DFT results

Formula & Space group & System & Method & Magnetic ions' share of the states at the poorer edge of the gap by DMFT, taken as 0 if there is no gap or a wide band sets it [%] \\
\hline
NiPt5In2 & I4/mmm & double counting: fixed, kelvin: 600 & PBEsol+DMFT at 600 K with a fixed double counting & 0.00 \\
orthorhombic MgCoCu & #74 & double counting: fixed, bands: pbesol, kelvin: 600 & PBEsol+DMFT at 600 K with a fixed double counting & 0.00 \\
Fe2VGa & Fm-3m & double counting: fixed, bands: r2scan, kelvin: 600 & r²SCAN+DMFT at 600 K with a fixed double counting & 0.00 \\
monoclinic vanadium tetrafluoride & #14 & double counting: fixed, bands: pbesol, kelvin: 600 & PBEsol+DMFT at 600 K with a fixed double counting & 84 \\